Computed values

With r2SCAN, we obtain for Na4Cu10S9 in #156 a crystal density of 4.22 g/cm3, an E_hull (compound itself excluded from the hull) of 44 meV per atom, an E_coh of 3.58 eV atom⁻¹ and a DOS(E_F) of 0.56 per eV per atom.
With the Bethe-Salpeter equation (on r2SCAN's bands), we obtain for ScOI in #59 a BSE-calculated electron–hole binding energy of the lowest-lying spin-singlet exciton of 0.372 eV, a first bright exciton energy above S_1 of 210 meV, a total oscillator strength of the first bright excitonic transition of 2.90 per nm³, an oscillator strength of the first bright exciton along its strongest polarization direction of 8.7 per nm³ and a singlet–triplet energy gap ΔE_ST of 17.9 meV.
Calculations on Li2BeSiTe4 in I-4 (start: r²SCAN) with GW (G₀W₀@r2SCAN) yield a theoretical VBM–CBM gap of 2.74 eV.
Calculations on ThIrGe3 in #107 with r2SCAN yield a formation energy per atom of -0.65 eV atom⁻¹.
With r2SCAN+rVV10, we obtain for NaZnPSe4 in #82 a crystal density of 3.83 g/cm3, an E_hull (compound itself excluded from the hull) of 55 meV per atom and an E_coh of 3.02 eV atom⁻¹.
Calculations on KRbSn2O3 in R-3m with PBEsol (remark: doubtful) yield a static dielectric constant κ of 12.4.
With MACE-MPA-0+D3(BJ) (machine-learned potential), we obtain for a two-dimensional crystal of W4MoS10 in #8 (1-layer) a cleaving energy of 0.54 J/m².
With r2SCAN, for one domain at 0 K, we obtain for zinc blende MgS an absolute c-axis piezoelectric strain coefficient d_33 of 0.0 pC/N.
Calculations on FeAsP in Pmn21 with r2SCAN yield a bulk modulus B of 167 GPa.
With HSE06+D3, we obtain for CsLa2Cl5 in #140 a formation energy per atom of -2.38 eV atom⁻¹.
With r2SCAN, we obtain for RbNa2Au3Sb2 in #166 a theoretical VBM–CBM gap of 0.50 eV.
With LDA, we obtain for a Va_Se^{×} center in Nb2S3Se in #156 (24-atom simulation cell, with respect to the elemental phases) (remark: doubtful: it includes the strain energy of another functional's geometry) a defect formation enthalpy ΔH_f of 2.09 eV.
Calculations on Li4MoO5 in Cc with HSE06 yield a theoretical E_g (direct) of 3.89 eV.
Calculations on SnSiO4 in #82 (under uniaxial strain of -2.4% in the [001] direction) with PBEsol yield a wavenumber of the lowest-lying optical phonon at the Brillouin zone centre (negative if imaginary) of 121.6 cm^-1.
With PBEsol, we obtain for GaAl2N2As in #119 a bulk modulus B of 132 GPa.
Calculations on InP (biaxially strained by +1.5% in the (001) plane, cell otherwise fixed) with GFN1-xTB (tight binding) yield an E_strained − E_unstrained of 5.284 meV per atom and a direction-averaged in-plane stress σ_ip (positive for tension) of 2.040 GPa.
Calculations on LaMnNi4 in #216 (double counting: fixed, kelvin: 600) with PBEsol+DMFT at 600 K with a fixed double counting, paramagnetic yield a gap in the paramagnetic DMFT spectral function of 0.0 eV, a maximum persistent local magnetic moment along one axis in the paramagnetic state (DMFT) of 3.9 μB and a largest DMFT instantaneous local moment m_inst along the spin quantisation axis of 4.03 μB.
Calculations on ZnSe2S in #40 with r2SCAN yield a V/N of 25.9 A^3/atom.
With r2SCAN, we obtain for CuFeGaO4 in #15 a crystal density of 5.77 g/cm3 and an E_coh of 4.74 eV atom⁻¹.
With r2SCAN, we obtain for U3N2S in #164 a crystal density of 12.78 g/cm3, an E_hull (compound itself excluded from the hull) of 61 meV per atom, an E_coh of 6.36 eV atom⁻¹ and a DOS(E_F) of 0.74 per eV per atom.
With HSE06, we obtain for AlInN2 in #166 a theoretical VBM–CBM gap of 3.17 eV. Experiment gives Al0.5In0.5N (alloy, wurtzite, P63mc) an optical gap of 2.56 eV (film, sputtered on sapphire, degenerate n-type 10^20-10^21 cm-3, Burstein-Moss shifted).
Calculations on a sheet of CrBr3 in R-3 (2 layers) with rev-vdW-DF2 (remark: doubtful) yield an electron effective mass of 4.50 m0.
With r2SCAN, we obtain for monoclinic NiCo2Se4 in #12 a formation energy per atom of -0.31 eV atom⁻¹.
Calculations on Ca2ZnN2 in #139 with r2SCAN yield a net magnetization of 0.00 μB per atom.
Calculations on Mn3SeS2 in #44 with r2SCAN+rVV10 yield an electron effective mass of 2.01 m0.
With r2SCAN, we obtain for Ho2Ni2AlB6 in #65 a ρ(300 K) for 8 nm × 8 nm wire from r2SCAN of 33.6 μΩ-cm.
With PW91, we obtain for MgZnO2 in #166 a theoretical VBM–CBM gap of 2.70 eV. When Mg0.5Zn0.5O (alloy) is measured, the band gap is 4.5 eV (film, metastable solid solution).
With r2SCAN+rVV10, we obtain for (H3O)Cl in #160 a formation energy per atom of -0.97 eV atom⁻¹.
Calculations on Bi2O2S in #139 with vdW-DF-cx yield a net magnetization of 0.00 μB per atom.
Calculations on Pt2Cu3 in #164 with PBEsol yield a wavenumber of the lowest-lying optical phonon at the Brillouin zone centre (negative if imaginary) of 94.78 cm^-1.
With r2SCAN+U, we obtain for BiCoF6 in #2 a crystal density of 5.41 g/cm3 and an E_hull (compound itself excluded from the hull) of 51 meV per atom.
With r2SCAN, we obtain for Ca2MgS3 in #10 a crystal density of 2.40 g/cm3, an E_hull (compound itself excluded from the hull) of 78 meV per atom and an E_coh of 4.58 eV atom⁻¹.